Simulation summary

| Formula | Symmetry | System | Theory | Result |
|---|---|---|---|---|
| trigonal Hf<sub>2</sub>N<sub>2</sub>Se | P-3m1 | - | PBEsol | median energy of the optical transitions 5.154 eV; energy relative to the P63/mmc structure 16.34 meV/atom |
| Pb3Te2Br2 | C2/m | - | rVV10 | median energy of the optical transitions 2.810 eV |
| monoclinic BaPb<sub>2</sub>O<sub>3</sub> | C2/c | at p = 2 GPa | r2SCAN | median energy of the optical transitions 5.646 eV |
| monoclinic Bi<sub>3</sub>GaS<sub>3</sub>Te<sub>3</sub> | Pm | +2.4% equibiaxial strain in (001) | r²SCAN+rVV10 | median energy of the optical transitions 3.039 eV; energy relative to the unstrained cell 6.678 meV/atom; mean in-plane stress, positive in tension 1.502 GPa |
| orthorhombic SrTaNO<sub>2</sub> | Pmc2<sub>1</sub> | uniaxial strain ε = +2% along [010] | TASK | median energy of the optical transitions 7.641 eV |
| BeO | P42/mnm | - | LDA | median energy of the optical transitions 13.67 eV |
| FrNa2LiCu2P2 | C2/m | at 4 GPa | PBEsol | median energy of the optical transitions 2.672 eV |